Calculated properties

r²SCAN gives LiDyP4O12 (C2/c) a √⟨u²⟩ per Cartesian component for Li at 298 K of 0.114 angstrom, a √⟨u²⟩ per Cartesian component for Dy at 298 K of 0.074 angstrom, a √⟨u²⟩ per Cartesian component for P at 298 K of 0.074 angstrom and a √⟨u²⟩ per Cartesian component for O at 298 K of 0.099 angstrom.

r²SCAN+U predicts that SrCo2Fe(PO4)3 (Imma) has a √⟨u²⟩ per Cartesian component for Sr at 298 K of 0.091 angstrom, a √⟨u²⟩ per Cartesian component for Co at 298 K of 0.075 angstrom, a √⟨u²⟩ per Cartesian component for Fe at 298 K of 0.066 angstrom, a √⟨u²⟩ per Cartesian component for P at 298 K of 0.064 angstrom and a √⟨u²⟩ per Cartesian component for O at 298 K of 0.083 angstrom.

r²SCAN+U predicts that columbite-type nickel niobate has a √⟨u²⟩ per Cartesian component for Ni at 298 K of 0.068 angstrom, a √⟨u²⟩ per Cartesian component for Nb at 298 K of 0.060 angstrom and a √⟨u²⟩ per Cartesian component for O at 298 K of 0.075 angstrom.

r²SCAN predicts that CaPdPt2O6 (Cmmm) has a √⟨u²⟩ per Cartesian component for Ca at 298 K of 0.080 angstrom, a √⟨u²⟩ per Cartesian component for Pd at 298 K of 0.058 angstrom, a √⟨u²⟩ per Cartesian component for Pt at 298 K of 0.051 angstrom and a √⟨u²⟩ per Cartesian component for O at 298 K of 0.069 angstrom.

r²SCAN+rVV10 predicts that zirconium molybdate (ZrMo2O8) (C2/m) has a √⟨u²⟩ per Cartesian component for Zr at 298 K of 0.105 angstrom, a √⟨u²⟩ per Cartesian component for Mo at 298 K of 0.102 angstrom and a √⟨u²⟩ per Cartesian component for O at 298 K of 0.130 angstrom.

r²SCAN+rVV10 predicts that AgCuCdSiTe4 (I-4) has a √⟨u²⟩ per Cartesian component for Ag at 298 K of 0.167 angstrom, a √⟨u²⟩ per Cartesian component for Cu at 298 K of 0.145 angstrom, a √⟨u²⟩ per Cartesian component for Cd at 298 K of 0.148 angstrom, a √⟨u²⟩ per Cartesian component for Si at 298 K of 0.108 angstrom and a √⟨u²⟩ per Cartesian component for Te at 298 K of 0.121 angstrom.

r²SCAN+U predicts that calcite-type FeBO3 (R-3c) has a √⟨u²⟩ per Cartesian component for Fe at 298 K of 0.061 angstrom, a √⟨u²⟩ per Cartesian component for B at 298 K of 0.064 angstrom and a √⟨u²⟩ per Cartesian component for O at 298 K of 0.069 angstrom.

r²SCAN predicts that BaZnGe (P63/mmc) has a √⟨u²⟩ per Cartesian component for Ba at 298 K of 0.108 angstrom, a √⟨u²⟩ per Cartesian component for Zn at 298 K of 0.103 angstrom and a √⟨u²⟩ per Cartesian component for Ge at 298 K of 0.104 angstrom.

r²SCAN+rVV10 gives alpha-triniobium octabromide a √⟨u²⟩ per Cartesian component for Nb at 298 K of 0.087 angstrom and a √⟨u²⟩ per Cartesian component for Br at 298 K of 0.106 angstrom.

r²SCAN gives LSO (LSO) a √⟨u²⟩ per Cartesian component for Lu at 298 K of 0.067 angstrom, a √⟨u²⟩ per Cartesian component for Si at 298 K of 0.062 angstrom and a √⟨u²⟩ per Cartesian component for O at 298 K of 0.085 angstrom.

r²SCAN gives RuTeSe (P213) a √⟨u²⟩ per Cartesian component for Ru at 298 K of 0.055 angstrom, a √⟨u²⟩ per Cartesian component for Te at 298 K of 0.058 angstrom and a √⟨u²⟩ per Cartesian component for Se at 298 K of 0.061 angstrom.

r²SCAN predicts that double perovskite strontium yttrium tantalate has a √⟨u²⟩ per Cartesian component for Sr at 298 K of 0.087 angstrom, a √⟨u²⟩ per Cartesian component for Y at 298 K of 0.062 angstrom, a √⟨u²⟩ per Cartesian component for Ta at 298 K of 0.056 angstrom and a √⟨u²⟩ per Cartesian component for O at 298 K of 0.091 angstrom.